Compound; Symmetry; Case; Functional; Remark; Result
Si2.833Te0.167N4; P63/m; random solid solution; r2SCAN meta-GGA; -; V/N 11 Å^3/atom
ScMg3Zr3; P63/m; -; r2SCAN meta-GGA; -; resistivity × MFP, worst axis 32.7 ×10⁻¹⁶ Ω m²
Mg5Au; Cmmm; -; r2SCAN meta-GGA; -; electronic density of states at the Fermi level N(EF) 0.30 per eV per atom
Li2Sm2Ge3; Cmcm; -; r2SCAN meta-GGA; -; "TCR at room temperature 0.36 % per K; resistivity ρ at T = 77 K 12 micro-ohm cm; ρ_wire (8 nm, 300 K, best of three axes) 88 micro-ohm cm; current-weighted MFP at room temperature 8.9 nm; Drude relaxation time at room temperature 17 fs; electronic thermal conductivity κe at room temperature estimated using the Wiedemann-Franz law 11 W m⁻¹ K⁻¹"
PuBr2Cl2; Cmmm; -; r2SCAN+D4; -; energy of the isolated chain relative to the most stable bulk phase 179 meV/Å
Sc3Ge2S; Immm; -; r2SCAN meta-GGA; -; "absolute value of eQV_zz/h at the sulfur nucleus 0.836 MHz; highest nuclear quadrupole resonance frequency of sulfur 0.450 MHz"
Li2AgLaBr6; R3; -; r2SCAN+rVV10; -; "hull distance 60 meV atom⁻¹; cohesion energy 3.59 eV per atom; mass per unit volume 4.50 g cm⁻³"
ZrCoGe(001) surface; P4/nmm; film 12.8 angstroms in thickness; DFT (PBEsol); -; "⟨dNN⟩ 2.508 angstrom; z_max − z_min of the slab's atomic positions 10.14 angstrom; minimum atomic pair distance r_min 2.408 angstrom"
PdCrSbO6; P42nm; -; r2SCAN+U; -; "AFM–PM transition temperature TN 11 K; molecular-field ordering temperature 16 K; θCW -21 K; magnon band width 3.4 meV; maximum spin wave speed c_max 1.3 km s⁻¹"
β-KBiS2; -; hole transport; r2SCAN with spin–orbit coupling; The undoped crystal's own electrons and holes change the coefficient by 10 μV/K or more up to 10¹⁸ per cm³ at 900 K, and the second set's often at heavier doping and lower temperature too. Those values hang on the gap, and on giving electrons and holes the same relaxation time. r2SCAN usually makes a gap too narrow. HSE06 gives these bands a gap of 1.54 eV; "Seebeck coefficient (1e+18 cm⁻³ doping, 900 K) 676 μV K⁻¹; Seebeck coefficient (1e+19 cm⁻³ doping, 900 K) 658 μV K⁻¹; Seebeck coefficient (1e+20 cm⁻³ doping, 900 K) 462 μV K⁻¹; Seebeck coefficient (1e+21 cm⁻³ doping, 900 K) 261 μV K⁻¹"
In3SbTe2; P-3m1; -; r2SCAN meta-GGA; -; intrinsic resistivity at 300 K 18 micro-ohm cm
CrNi14Ge; P4/mmm; -; r2SCAN meta-GGA; -; "electric field gradient Vzz at Cr -0.38 ×10²¹ V/m²; asymmetry parameter of the electric field gradient at Cr 0.00; absolute value of eQV_zz/h at the chromium nucleus 1.40 MHz; highest nuclear quadrupole resonance frequency of chromium 0.698 MHz; electric field gradient Vzz at Ge 0.22 ×10²¹ V/m²; asymmetry parameter of the electric field gradient at Ge 0.00"
CaNi; P63/mmc; -; HSE06 hybrid DFT; without LO-TO splitting; highest optical phonon frequency at Γ 262 1/cm
CaPt(BO3)2; R-3; at 600 kelvin; r2SCAN meta-GGA; -; "intragranular κ_lat along the a axis (grain size 100 nm) 6.5 W m⁻¹ K⁻¹; b-axis lattice thermal conductivity of a single 100 nm grain 6.5 W m⁻¹ K⁻¹; κL along c in a single 100 nm grain 2.5 W m⁻¹ K⁻¹"
Co2S3; R-3c; -; r2SCAN meta-GGA; -; "mean Co Bader volume 9.1 Å3; mean S Bader volume 17.2 Å3"
Ta3NbIn2C2; P3m1; -; r2SCAN meta-GGA; -; "R at λ = 450 nm 48 %; R at λ = 550 nm 46 %; R at λ = 633 nm 45 %; R at λ = 650 nm 45 %"
C14H20MnN2O14; P-1; -; r2SCAN+U+rVV10; -; "hull distance 263 meV atom⁻¹; mass per unit volume 1.76 g cm⁻³"
AgTe2F9; P-1; -; r2SCAN meta-GGA; -; "G-modulus 11.4 GPa; Young's modulus (Y) 30.2 GPa; Poisson's ratio σ 0.32; mass per unit volume 4.94 g cm⁻³; modulus of hydrostatic compression 26.7 GPa; universal elastic anisotropy index 0.67"
C6H6N4O; P21/c; -; r2SCAN+rVV10; -; "shortest H–N distance 1.01 angstrom; shortest C–H distance 1.09 angstrom; shortest C–N distance 1.16 angstrom; shortest C–O distance 1.23 angstrom"
SrHgCd2GeS6; Cc; -; HSE06 hybrid DFT; -; E_f -0.9 eV per atom
Ag2CdSnS4; Pc; electrons in the conduction band; HSE06 with spin–orbit coupling; -; "Seebeck coefficient (1e+18 cm⁻³ doping, 300 K) -271 μV K⁻¹; Seebeck coefficient (1e+19 cm⁻³ doping, 300 K) -106 μV K⁻¹; Seebeck coefficient (1e+20 cm⁻³ doping, 300 K) -29 μV K⁻¹"
Ga3N2As; P3m1; neutral point defect V_N (site 3 of 4), 36-atom supercell, elemental reference states; r2SCAN meta-GGA; -; energy of formation 3.1 eV
LaH2Br; R-3m; external pressure of 1.5 GPa; r2SCAN+D3(BJ); without LO-TO splitting; highest optical phonon frequency at Γ 1126 1/cm
Ba4Rh3ZrO12; R-3m; -; r2SCAN meta-GGA; -; E_f -2.3 eV per atom